Calculated properties

* Ni5AsTe2 in I4/mmm, free-standing 2D crystal, 3 ML: PBEsol+DMFT electronic specific-heat coefficient γ 16.808 mJ/(mol K²)
* Ca2AuAs2 in C2/m: r²SCAN ΔE_hull 96 meV atom⁻¹, crystal binding energy relative to isolated atoms 3.68 eV/atom, density of states at the Fermi energy 0.05 per eV per atom, bare Sommerfeld coefficient 0.55 mJ/(mol K²), crystal density 5.99 g cm⁻³, formation energy per atom including spin-orbit coupling -1.022 eV/atom
* Ba4B2ON4 in Cmce: r2SCAN, harmonic first phonon band gap edge ratio from r2SCAN (upper/lower, 1 when there is no gap) 1.56, r2SCAN-calculated energy of zero-point motion 66.8 meV atom⁻¹, S_vib(298 K, r2SCAN) 316 J/(mol K)
* Cr4Mn3 in I4/mmm: r²SCAN ΔE_hull 25 meV atom⁻¹, crystal binding energy relative to isolated atoms 3.35 eV/atom, density of states at the Fermi energy 0.40 per eV per atom, bare Sommerfeld coefficient 6.65 mJ/(mol K²), crystal density 6.30 g cm⁻³
* CoNi2Sn4 in C2/m, (110) surface, 7.6 Å film: PBEsol+DMFT electronic specific-heat coefficient γ 18.536 mJ/(mol K²)
* SrAgTeF in P4/nmm: r²SCAN CV,m at 50 K 45.2 J/(mol K), CV,m at 100 K 74.4 J/(mol K), CV,m at 200 K 91.6 J/(mol K), CV,m at 298 K 96.0 J/(mol K), CV,m at 600 K 98.8 J/(mol K), CV,m at 1000 K 99.6 J/(mol K)
* NbW2MoSi8 in Cmmm: PBEsol+DMFT electronic specific-heat coefficient γ 7.31 mJ/(mol K²)
* Ba6RhS2Cl3 in C2/m: r2SCAN+rVV10 ΔE_hull 32 meV atom⁻¹, crystal binding energy relative to isolated atoms 4.42 eV/atom, density of states at the Fermi energy 0.71 per eV per atom, bare Sommerfeld coefficient 19.9 mJ/(mol K²), crystal density 4.66 g cm⁻³
* α-Li5GaO4: r²SCAN CV,m at 50 K 10 J/(mol K), CV,m at 100 K 47 J/(mol K), CV,m at 200 K 129 J/(mol K), CV,m at 298 K 178 J/(mol K), CV,m at 600 K 228 J/(mol K), CV,m at 1000 K 241 J/(mol K)
* Na2UZr2S6 in C2/m: r²SCAN ΔE_hull 34 meV atom⁻¹, crystal binding energy relative to isolated atoms 5.11 eV/atom, density of states at the Fermi energy 0.36 per eV per atom, bare Sommerfeld coefficient 9.2 mJ/(mol K²), crystal density 4.33 g cm⁻³, formation energy per atom including spin-orbit coupling -1.768 eV/atom
* α-NdB3O6: r²SCAN CV,m at 50 K 18 J/(mol K), CV,m at 100 K 54 J/(mol K), CV,m at 200 K 105 J/(mol K), CV,m at 298 K 141 J/(mol K), CV,m at 600 K 202 J/(mol K), CV,m at 1000 K 229 J/(mol K)
* WTiSiC3 in P3m1: PBEsol+DMFT electronic specific-heat coefficient γ 6.798 mJ/(mol K²)
* Ti2WMoCo8 in P3m1, shear strain of +5.4% between the [0001] and [1-100] directions: PBEsol+DMFT electronic specific-heat coefficient γ 86.58 mJ/(mol K²)
* Mg6Al7 in R-3m: r²SCAN ΔE_hull 4 meV atom⁻¹, crystal binding energy relative to isolated atoms 2.73 eV/atom, density of states at the Fermi energy 0.37 per eV per atom, bare Sommerfeld coefficient 11.4 mJ/(mol K²), crystal density 2.24 g cm⁻³
* PdHf2O5 in C2: PET-MAD, harmonic, at constant volume, on a structure that the potential relaxed and DFT didn't MLIP harmonic CV(298 K) 152.8 J/(mol K)
* AgAl in which gold replaces 2 of 10 silver atoms: r²SCAN (remark: it fails the test of stability) relative formation volume -0.425 %, ΔfH -0.0702 eV/atom, energy above competing phases 0.089 eV/atom
* C12H16N6Zn in Fddd: r2SCAN+rVV10 50 K vibrational entropy 42 J/(mol K), 100 K vibrational entropy 116 J/(mol K), 200 K vibrational entropy 259 J/(mol K), 298 K vibrational entropy 378 J/(mol K), 600 K vibrational entropy 682 J/(mol K), 1000 K vibrational entropy 994 J/(mol K)
* Rh2CuAl in Fm-3m: r²SCAN ΔE_hull 41 meV atom⁻¹, crystal binding energy relative to isolated atoms 5.16 eV/atom, density of states at the Fermi energy 0.81 per eV per atom, bare Sommerfeld coefficient 7.64 mJ/(mol K²), crystal density 9.49 g cm⁻³
* ScNiRuIn in Pmmm: r²SCAN ΔE_hull 0.0 meV atom⁻¹, crystal binding energy relative to isolated atoms 4.79 eV/atom, density of states at the Fermi energy 0.19 per eV per atom, bare Sommerfeld coefficient 1.76 mJ/(mol K²), crystal density 8.47 g cm⁻³
* ordered Ba1.5Sr0.5Cu in C2/m: r2SCAN+rVV10 ΔE_hull 24 meV atom⁻¹, crystal binding energy relative to isolated atoms 2.82 eV/atom, density of states at the Fermi energy 0.82 per eV per atom, bare Sommerfeld coefficient 5.79 mJ/(mol K²), crystal density 4.06 g cm⁻³
* Sr2RuRhSi2 in P-4m2: r²SCAN ΔE_hull 0.0 meV atom⁻¹, crystal binding energy relative to isolated atoms 4.87 eV/atom, density of states at the Fermi energy 0.41 per eV per atom, bare Sommerfeld coefficient 5.76 mJ/(mol K²), crystal density 4.85 g cm⁻³
* Na3IrO4 in Cmmm: r²SCAN 50 K vibrational entropy 9.6 J/(mol K), 100 K vibrational entropy 36.8 J/(mol K), 200 K vibrational entropy 102.4 J/(mol K), 298 K vibrational entropy 160.0 J/(mol K), 600 K vibrational entropy 282.4 J/(mol K), 1000 K vibrational entropy 380.8 J/(mol K)
* La3Rh4Ga2Si2 in Immm: r²SCAN ΔE_hull 5 meV atom⁻¹, crystal binding energy relative to isolated atoms 5.41 eV/atom, density of states at the Fermi energy 0.59 per eV per atom, bare Sommerfeld coefficient 15.4 mJ/(mol K²), crystal density 7.68 g cm⁻³
* Li5Sr2Ag5 in Pmmm: r²SCAN ΔE_hull 12 meV atom⁻¹, crystal binding energy relative to isolated atoms 2.34 eV/atom, density of states at the Fermi energy 0.37 per eV per atom, bare Sommerfeld coefficient 10.6 mJ/(mol K²), crystal density 4.80 g cm⁻³